Simulation summary

r2SCAN gives K6MgO4 (P63mc, no. 186) an in-plane (ab) hole effective mass of 4.1 mₑ and a hole effective mass along c of 4.1 mₑ.
r2SCAN+rVV10 gives Ti4GeTe8 (R3m, no. 160) a mean net atomic charge of Ti from Bader analysis of 1.42 e, a mean net atomic charge of Ge from Bader analysis of 0.39 e and a mean net atomic charge of Te from Bader analysis of -0.76 e.
strained cells' stresses (r2SCAN+rVV10) predicts that bismuth copper oxyselenide (P4/nmm, no. 129) (temperature: 600, bands: hse06, carriers: holes, doping: 19) has an input longitudinal modulus for the AMSET calculation of 140 GPa.
r2SCAN gives TlNbTeO6 (Ima2, no. 46) a calculated smallest valence-to-conduction band separation at the same k-point of 3.36 eV and a calculated E_g (with SOC) of 3.15 eV.
r2SCAN predicts that Zr3Cu4Ga4 (Immm) has a calculated band gap E_g of 0.00 eV.
r2SCAN predicts that the (110) surface of Zr3Ga2 (P4/mbm) (ending in half a plane of Zr over Zr) has a sphere-integrated magnetisation of the outermost zirconium atoms of 0.68 μB.
r2SCAN predicts that SrBi2Mo4O16 (C2/c, no. 15) has a C44 of 22.9 GPa, a C55 of 24.0 GPa, a C66 of 31.0 GPa, a C15 of -4.5 GPa, a C25 of 0.9 GPa and a C35 of 12.0 GPa.
In the lab, LaI3 (Cmcm) shows a density of 5.63 g/cm³. PBEsol predicts that LaI3 (P63/m) has a density of 5.681 g/cm3, an average nearest-neighbour interatomic distance of 3.273 Å, a lattice constant a of 8.698 Å, a unit cell dimension c of 4.637 Å and a La–neighbour distance averaged over the 9 closest atoms of 3.331 Å.
GW (G₀W₀@r2SCAN) predicts that ordered Hf0.5Ti0.5F3 (R-3m, no. 166) has a calculated smallest valence-to-conduction band separation at the same k-point of 3.19 eV, a calculated E_g (with SOC) of 3.10 eV, a quasiparticle weight at the valence band maximum of 0.60 and a QP renormalization factor Z_CBM of 0.82.
In the lab, TaSi2 (P6222) shows a band gap of 0 eV (a metal, no gap). HSE06 predicts that tantalum disilicide (Cmcm, no. 63) has a calculated band gap E_g of 0.00 eV.
r2SCAN gives the (100) ScAg2Cd surface (Fm-3m, no. 225) a surface formation energy of 1.29 J/m^2.
r2SCAN+rVV10 gives CuZn (110) on Mo-terminated Mo3Si (110) a work of separation (WoS) of 4.34 J/m^2, a work of adhesion (limited to the metal's work of cohesion) of 3.23 J/m^2, a contact angle θ of 0 ° and an interlayer distance at the interface of 1.68 Å.